Computed values

zinc silicon nitride (space group R3m) by PET-OMat-S+D3(BJ) (machine-learned potential) → unit cell volume (hexagonal axes, Z = 3) 125.9 Å³
Rb₄FeTeCl₁₂ (space group P4/mmm) by r2SCAN+U+rVV10 → volume of the unit cell (Z = 1) 492.3 Å³
indium(I) selenide (space group P3̄m1) by r2SCAN+rVV10 → unit cell volume 79.98 Å³, number of formula units Z 1
W₂CoPt (space group Pmmm) by r2SCAN-L → volume of the unit cell 57.90 Å³, number of formula units Z 1
Pb2SSe (space group Pmm2) by GGA-PBE → unit-cell volume 115.1 Å³, number of formula units Z 1, volume per atom 28.78 Å³
C₆H₆IP (space group P2₁/m) by r2SCAN+D3(BJ) → unit-cell volume 374.7 Å³, number of atoms in the cell 28
KTbO₂ (space group R3̄m) by r²SCAN → conventional cell volume (hexagonal axes) 194.8 Å³, number of atoms in the cell 12, volume per atom 16.23 Å³
NaCaLaF₆ (space group P3) by HSE → unit cell volume 121.1 Å³, number of atoms in the cell 9
MnFe₃B (space group Cmcm) by r²SCAN → cell volume (Z = 4) 213.4 Å³, volume per atom 10.67 Å³
LaAg4Al3 (space group R-3m) by PET-OMat-S (machine-learned potential) → unit cell volume (hexagonal axes, Z = 3) 481.1 Å³, volume per atom 20.05 Å³
zinc chromite (space group I4₁/amd) by GGA-PBEsol → volume of the conventional unit cell (28 atoms) 282.4 Å³
Cd₅Se₂Te₃ (space group R3m) by r²SCAN → unit cell volume (hexagonal axes) 978.0 Å³, number of formula units Z 3
gadolinium oxide (space group Pbca) by HSE → unit cell volume (Z = 8) 586.8 Å³, volume per atom 14.67 Å³
TiTaW₄ (space group Cmmm) by r²SCAN → volume of the conventional unit cell (12 atoms) 194.3 Å³, volume per atom 16.19 Å³
K₃Sr₂BiO₆ (space group C2/m) by r²SCAN → unit-cell volume (Z = 2) 414.2 Å³, volume per atom 17.26 Å³
Sc₃GaN₄ (space group Pm3̄m) by r²SCAN → unit cell volume 88.66 Å³, number of formula units Z 1
Sn₂Pb₅Si (space group Pm) by LDA → volume of the conventional unit cell (8 atoms) 269.2 Å³, volume per atom 33.64 Å³
TaVSi₂Sb₂ (space group P4mm) by r²SCAN → unit cell volume (6 atoms) 103.5 Å³
GaSeCl (space group P3m1) by r²SCAN → cell volume 80.67 Å³, number of atoms in the cell 3
Sr₁₆Al₂₄CO₄₈Se₃ (space group F4̄3m) by r²SCAN → unit cell volume (Z = 4) 6422 Å³
Ca₃AlO (space group Pm3̄m) by GGA-PBEsol → unit cell volume (Z = 1) 109.9 Å³
EuFCl (space group P4/nmm) by GGA-PBEsol → unit cell volume (Z = 2) 111.7 Å³
PdPt₃B₂ (space group Pm) by r²SCAN → cell volume V (Z = 1) 78.10 Å³
TeSe₂ (space group C2) by PET-OMat-S+D3(BJ) (machine-learned potential) → cell volume 161.1 Å³, number of formula units Z 2, volume per atom 26.85 Å³
LiZn₂ScO₄ (space group Aem2) by rigid-ion Morse (force field) (remark: doubtful: it relaxed to a cell whose proportions differ from the given one's by over 8%) → unit cell volume 387.9 Å³, number of formula units Z 4, volume per atom 12.12 Å³
HfZrPt2Ge2 (space group P-4m2) by GGA-PBEsol → cell volume 114.6 Å³, number of formula units Z 1, volume per atom 19.10 Å³
ZrTiGe (space group P4/nmm) by PET-OMAD-S (machine-learned potential) → cell volume 106.0 Å³, number of formula units Z 2, volume per atom 17.67 Å³
LaYNb₂O₈ (space group C2) by SevenNet-l3i5 (machine-learned potential) → volume of the unit cell (Z = 2) 325.8 Å³
CsNa₂As (space group Fm3̄m) by r2SCAN0 → cell volume V 449.4 Å³, number of atoms in the cell 16
TaCuAl₂ (space group I4/mmm) by GGA-PBE → unit cell volume (8 atoms) 125.1 Å³
Ge3C (space group P3m1) by GGA-PBEsol → unit cell volume (Z = 1) 68.25 Å³
gallium selenide (space group Cm) by optB88-vdW → unit cell volume (8 atoms) 202.9 Å³, volume per atom 25.37 Å³